Calculated properties

Sr2Sn(Se4)(OH)6·6H2O (P-1) | r2SCAN+SOC (remark: The undoped crystal's own electrons and holes change the coefficient by 10 μV/K or more up to 10¹⁸ per cm³ at 600 K and up to 10¹⁹ at 900 K, and the second set's often at heavier doping and lower temperature too. Those values, of which some even have their sign reversed, hang on the gap, and on giving electrons and holes the same relaxation time. r2SCAN usually makes a gap too narrow. HSE06 gives these bands a gap of 1.45 eV) | 600 K conductivity-to-relaxation-time ratio (undoped): 0.0052 ×10¹⁸ per Ω m s | 900 K conductivity-to-relaxation-time ratio (undoped): 0.11 ×10¹⁸ per Ω m s
LiGe (I41/a) | HSE06+SOC | a-axis electrical conductivity per relaxation time σ/τ of the undoped material at 300 K: 21 ×10¹⁸ per Ω m s | a-axis electrical conductivity per relaxation time σ/τ of the undoped material at 600 K: 25 ×10¹⁸ per Ω m s | a-axis electrical conductivity per relaxation time σ/τ of the undoped material at 900 K: 31 ×10¹⁸ per Ω m s | ratio of c-axis electrical conductivity to relaxation time at 300 K without doping: 17 ×10¹⁸ per Ω m s | ratio of c-axis electrical conductivity to relaxation time at 600 K without doping: 22 ×10¹⁸ per Ω m s | ratio of c-axis electrical conductivity to relaxation time at 900 K without doping: 29 ×10¹⁸ per Ω m s
Rh3HoC (Pm-3m) | hybrid DFT (HSE06) | 300 K conductivity-to-relaxation-time ratio (undoped): 85 ×10¹⁸ per Ω m s | 600 K conductivity-to-relaxation-time ratio (undoped): 90 ×10¹⁸ per Ω m s | 900 K conductivity-to-relaxation-time ratio (undoped): 100 ×10¹⁸ per Ω m s
Ge5SeS4 (C2/m) | r2SCAN+SOC (remark: The undoped crystal's own electrons and holes change the coefficient by 10 μV/K or more up to 10¹⁸ per cm³ at 300 K, up to 10¹⁹ at 600 K and up to 10¹⁹ at 900 K, and the second set's often at heavier doping and lower temperature too. Those values hang on the gap, and on giving electrons and holes the same relaxation time. r2SCAN usually makes a gap too narrow. HSE06 gives these bands a gap of 0.14 eV) | undoped σ/τ along the least conducting axis at 300 K: 0.98 ×10¹⁸ per Ω m s | undoped σ/τ along the least conducting axis at 600 K: 3.5 ×10¹⁸ per Ω m s | undoped σ/τ along the least conducting axis at 900 K: 7.3 ×10¹⁸ per Ω m s